Calculated properties

Compound, Symmetry, Method, Result
TiIr2, "Pnma, no. 62", optB88-vdW, conventional cell volume (12 atoms) 178.1 Å³
ScCoC2, "Amm2, no. 38", r2SCAN, conventional cell volume 83.35 Å³; number of formula units Z 2
Ni2AlP2, "I4/mmm, no. 139", r2SCAN, conventional cell volume 130.2 Å³; number of atoms in the cell 10
Ca2LaAu, "Cmcm, no. 63", r2SCAN, conventional cell volume 533.6 Å³; number of formula units Z 4
MgIn, "Pm-3m, no. 221", r2SCAN, conventional cell volume (Z = 1) 45.60 Å³
YLuB2, "P-1, no. 2", PET-OMAD-S (machine-learned potential), conventional cell volume 132.7 Å³; number of formula units Z 2
Sc2O3, Pbcn, SevenNet-0 (machine-learned potential), conventional cell volume 231.1 Å³; number of atoms in the cell 20; volume per atom 11.56 Å³
CaNi5Si2, Immm, r2SCAN, conventional cell volume (16 atoms) 211.7 Å³; volume per atom 13.23 Å³
Ta2TiMo9, "Immm, no. 71", SevenNet-l3i5 (machine-learned potential), conventional cell volume 388.6 Å³; number of formula units Z 2
ZrNi2Si2, "I4/mmm, no. 139", HSE06, conventional cell volume 135.0 Å³; number of atoms in the cell 10
YRu2GeP, "I4mm, no. 107", PBEsol, conventional cell volume 162.5 Å³; number of formula units Z 2
Ga2NP, "Pm, no. 6", MACE-MPA-0+D3(BJ) (machine-learned potential), conventional cell volume (Z = 4) 246.1 Å³